{"compound": "orthorhombic CuMg2", "space_group": "#70", "method": "DFT (r2SCAN)", "unit cell volume (Z = 16) [Å³]": 851.5}
{"compound": "tetragonal NbHfN2", "space_group": "#123", "method": "MACE-MPA-0 (machine-learned potential)", "unit cell volume (Z = 1) [Å³]": 45.40, "volume per atom [Å³]": 11.35}
{"compound": "wurtzite-derived Zn2PN3", "method": "WC", "unit cell volume (24 atoms) [Å³]": 253.0, "volume per atom [Å³]": 10.54}
{"compound": "cubic palladium(II) selenide", "space_group": "#216", "method": "DFT (PBE)", "unit cell volume (8 atoms) [Å³]": 185.4}
{"compound": "tetragonal SnSi2", "space_group": "#141", "method": "DFT (PBEsol)", "unit cell volume [Å³]": 292.8, "number of formula units Z": 4}
{"compound": "monoclinic Ta2K3AsSe11", "space_group": "#9", "method": "vdW-DF-cx", "unit cell volume (68 atoms) [Å³]": 1851, "volume per atom [Å³]": 27.22}
{"compound": "Be8HfZr3", "space_group": "Fmmm", "method": "DFT (r2SCAN)", "unit cell volume [Å³]": 647.9, "number of formula units Z": 4}
{"compound": "BaSi", "space_group": "Cmcm", "method": "DFT (PBEsol)", "unit cell volume (Z = 4) [Å³]": 240.3, "volume per atom [Å³]": 30.04}
{"compound": "triclinic TiZrSi4", "space_group": "#2", "method": "PET-OMAD-S (machine-learned potential)", "unit cell volume [Å³]": 182.5, "number of formula units Z": 2}
{"compound": "orthorhombic GaBPSb", "space_group": "#25", "method": "PET-OMAD-S (machine-learned potential)", "remark": "doubtful: it relaxed to a cell whose proportions differ from the given one's by over 8%", "unit cell volume [Å³]": 74.61, "number of atoms in the cell": 4}
{"compound": "rhombohedral molybdenum(III) oxide", "space_group": "#167", "method": "HSEsol+SOC", "unit cell volume (hexagonal axes, 30 atoms) [Å³]": 301.5, "volume per atom [Å³]": 10.05}
{"compound": "tetragonal Ta2CdBi2O9", "space_group": "#139", "method": "DFT (r2SCAN)", "unit cell volume [Å³]": 370.7, "number of atoms in the cell": 28}
{"compound": "monoclinic NbTaO5", "space_group": "#8", "method": "MACE-MPA-0 (machine-learned potential)", "unit cell volume (14 atoms) [Å³]": 202.5, "volume per atom [Å³]": 14.46}
{"compound": "hexagonal Zn2MnCs3F9", "space_group": "#194", "method": "PBE+U", "unit cell volume (30 atoms) [Å³]": 509.1, "volume per atom [Å³]": 16.97}
{"compound": "monoclinic Bi5AgTe8", "space_group": "#12", "method": "r2SCAN+rVV10", "unit cell volume [Å³]": 947.8, "number of atoms in the cell": 28}
{"compound": "orthorhombic GaIn2As2Sb", "space_group": "#44", "method": "DFT (r2SCAN)", "unit cell volume (Z = 2) [Å³]": 342.5, "volume per atom [Å³]": 28.54}